{"compound": "Ti7TaC8", "space_group": "Fm-3m", "system": "dilute Zr solute", "method": "DFT-r2SCAN", "remark": "it replaces Ta", "solution energy referenced to the solute chemical potential at saturation [eV]": 0.56, "relaxation volume ΔV_rel [Å³ per solute atom]": 4.0}
{"compound": "δ1-molybdenum mononitride", "system": "dilute Ru solute", "method": "DFT-r2SCAN", "remark": "it replaces Mo", "solution energy referenced to the solute chemical potential at saturation [eV]": 1.64, "relaxation volume ΔV_rel [Å³ per solute atom]": 1.1}